First-principles data

rhombohedral CoGaV$_3$Se$_8$ (#160), at 600 K / r2SCAN / frequency below which heat is carried in 100 nm grains (50%) 51 cm-1 / frequency below which heat is carried in 100 nm grains (90%) 81 cm-1
HoWB4 (Pbam) / r2SCAN / bulk over shear modulus 1.12 / longitudinal sound speed 7.03 km/s / transverse sound speed 4.49 km/s / mean sound speed 4.93 km/s / Debye temperature 671 K / minimum lattice thermal conductivity 1.9 W/(m K)